Calculated properties

Within HSE06 + spin-orbit coupling, holes in rock-salt LaSb is found to have a Seebeck coefficient α for a doping density of 1e+18/cm³ at 900 K of -25 uV/K, a Seebeck coefficient α for a doping density of 1e+19/cm³ at 900 K of -24 uV/K, a Seebeck coefficient α for a doping density of 1e+20/cm³ at 900 K of -15 uV/K and a Seebeck coefficient α for a doping density of 1e+21/cm³ at 900 K of 67 uV/K.
Ta5RhPt4 (P4/mmm) was studied in DFT-r2SCAN, where its DOS(E_F) (with SOC) equals 0.59 per eV per atom and its binding energy per atom relative to free atoms (SOC included) equals 6.99 eV per atom.
Sr3Ce2HfP6 (C2/m) was studied in r2SCAN+rVV10, where its mean Bader atomic volume of strontium equals 19.1 Å³, its mean Bader atomic volume of cerium equals 19.6 Å³, its mean Bader atomic volume of hafnium equals 14.3 Å³ and its mean Bader atomic volume of phosphorus equals 31.7 Å³.
Within DFT-PBEsol, CoPt2Pd2 (I4mm) is found to have a frequency of the lowest Γ-point optical mode (negative values denote imaginary frequencies) of 71.22 cm⁻¹.